| formula | symmetry | system | method | result |
|---|---|---|---|---|
| lithium lead fluoride (Li$_2$PbF$_6$) | R$\bar{3}$, #148 | - | r²SCAN+rVV10 | density 5.17 g/cm³; energy above competing phases 106 meV/atom; cohesive energy 3.86 eV/atom |
| BaWO$_2$F$_4$ | Cm, #8 | gap: HSE06, wavelength: 589, thickness: 500 | r²SCAN with independent particles and HSE06's gap | spread of the onset of absorption between polarisations 0.31 eV; absorption coefficient at 589 nm 0.00 per μm; limiting solar efficiency of a film 500 nm thick 0.0 %; electronic permittivity by independent particles 2.96; Abbe number 45.2 |